First-principles data

Within PBEsol+DMFT, tetragonal CaRuCuSi$_2$ (I$\bar{4}$m2) (-1% biaxial strain in the (001) plane) is found to have an electronic heat capacity coefficient γ of 6.555 mJ/(mol K²).
Within PBEsol+DMFT, Y2FeAl5Ga (I4mm) is found to have an electronic heat capacity coefficient γ of 24.480 mJ/(mol K²).
Within PBEsol+DMFT, hexagonal Nb$_4$InC$_2$P (P$\bar{6}$m2) is found to have an electronic heat capacity coefficient γ of 10.096 mJ/(mol K²).
orthorhombic iron monoboride (FeB) (Cmcm) was studied in PBEsol+DMFT, where its electronic heat capacity coefficient γ equals 29.14 mJ/(mol K²). In experiments on FeB (Pnma), the Sommerfeld coefficient is 10.33 mJ/(mol K²).
Within PBEsol+DMFT, trigonal diniobium carbide (Nb2C) (P$\bar{3}$m1) is found to have an electronic heat capacity coefficient γ of 3.039 mJ/(mol K²). Experimentally, Nb2C (orthorhombic) has a Sommerfeld coefficient of 0.84 mJ/(mol K²) (low-temperature specific heat).
Within PBEsol+DMFT, orthorhombic SrRh$_2$SiGe (Fmm2) (I4mm order) is found to have an electronic heat capacity coefficient γ of 3.440 mJ/(mol K²).
Within PBEsol+DMFT, tetragonal Ti$_2$ZnGa (P4/mmm) (+1.2% biaxial strain in the (001) plane) is found to have an electronic heat capacity coefficient γ of 13.084 mJ/(mol K²).
trigonal VMo$_2$Se$_2$Te$_4$ (P3m1) was studied in PBEsol+DMFT, where its electronic heat capacity coefficient γ equals 26.019 mJ/(mol K²).
Within PBEsol+DMFT, orthorhombic NbTa$_2$Ge$_2$Si$_4$ (C222) is found to have an electronic heat capacity coefficient γ of 8.676 mJ/(mol K²).
Within PBEsol+DMFT, the (110) cubic TiFe$_2$Ga surface (Fm$\bar{3}$m) (6.1 Å film) is found to have an electronic heat capacity coefficient γ of 36.828 mJ/(mol K²).
Within PBEsol+DMFT, tetragonal BaRh$_2$GeAs (I4mm) is found to have an electronic heat capacity coefficient γ of 5.785 mJ/(mol K²).
Within PBEsol+DMFT, orthorhombic VAu$_4$ (Fmmm) is found to have an electronic heat capacity coefficient γ of 18.885 mJ/(mol K²).
magnesium iron nickel carbide (MgFeNi2C) (P4/mmm) (-0.5% uniaxial strain along [100]) was studied in PBEsol+DMFT, where its electronic heat capacity coefficient γ equals 9.315 mJ/(mol K²).
Within PBEsol+DMFT, orthorhombic Ti$_4$N$_3$O (Cmmm) (on the lattice of Ti4C3O) is found to have an electronic heat capacity coefficient γ of 9.960 mJ/(mol K²).
the (10$\bar{1}$0) trigonal MgLaNi$_2$As$_2$ surface (P$\bar{3}$m1) (10.7 Å film) was studied in PBEsol+DMFT, where its electronic heat capacity coefficient γ equals 8.886 mJ/(mol K²).
monoclinic Hf$_3$TiO$_2$ (C2/m) was studied in PBEsol+DMFT, where its electronic heat capacity coefficient γ equals 5.070 mJ/(mol K²).
Within PBEsol+DMFT, rhombohedral PtPd$_2$Ge$_4$ (R$\bar{3}$m) is found to have an electronic heat capacity coefficient γ of 6.048 mJ/(mol K²).
Within PBEsol+DMFT, tetragonal TiVN$_2$ (P4/mmm) is found to have an electronic heat capacity coefficient γ of 18.952 mJ/(mol K²).
hexagonal titanium arsenide (TiAs) (P$\bar{6}$m2) (-1% biaxial strain in the (0001) plane) was studied in PBEsol+DMFT, where its electronic heat capacity coefficient γ equals 11.060 mJ/(mol K²).
W2Ru (P-3m1) was studied in PBEsol+DMFT, where its electronic heat capacity coefficient γ equals 8.181 mJ/(mol K²).
Within PBEsol+DMFT, tetragonal Ti$_4$CoPd (P4/mmm) is found to have an electronic heat capacity coefficient γ of 19.098 mJ/(mol K²).
Within PBEsol+DMFT, the (110) cubic VW$_3$ surface (Fm$\bar{3}$m) (4.4 Å film) is found to have an electronic heat capacity coefficient γ of 9.236 mJ/(mol K²).
tetragonal TiTaTe (P4/nmm) was studied in PBEsol+DMFT, where its electronic heat capacity coefficient γ equals 5.343 mJ/(mol K²).
Within PBEsol+DMFT, cubic Mn$_6$FeGaN$_2$ (Fm$\bar{3}$m) is found to have an electronic heat capacity coefficient γ of 69.40 mJ/(mol K²).
rhombohedral Pt$_2$NiAg (R$\bar{3}$m) was studied in PBEsol+DMFT, where its electronic heat capacity coefficient γ equals 30.032 mJ/(mol K²).
Within PBEsol+DMFT, tetragonal Pt$_5$NiP (P4/mmm) is found to have an electronic heat capacity coefficient γ of 21.896 mJ/(mol K²).
Within PBEsol+DMFT, hexagonal BaCo$_2$Si (P6$_3$/mmc) (-3.6% biaxial strain in the (0001) plane) is found to have an electronic heat capacity coefficient γ of 16.056 mJ/(mol K²).
tetragonal MnAlSi (P4/nmm) was studied in PBEsol+DMFT, where its electronic heat capacity coefficient γ equals 39.81 mJ/(mol K²).
C54 NbSi2 (Fddd) was studied in PBEsol+DMFT, where its electronic heat capacity coefficient γ equals 2.610 mJ/(mol K²). As measured, NbSi2 (P6222) has a Sommerfeld coefficient of 3.45 mJ/(mol K²) (low-temperature specific heat).
Within PBEsol+DMFT, CrP (Cmcm) is found to have an electronic heat capacity coefficient γ of 6.066 mJ/(mol K²).
PdRhIn2 (Fm-3m) was studied in PBEsol+DMFT, where its electronic heat capacity coefficient γ equals 4.980 mJ/(mol K²).
Within PBEsol+DMFT, hexagonal Co$_6$ZnGaGe$_4$ (P6/mmm) is found to have an electronic heat capacity coefficient γ of 41.93 mJ/(mol K²).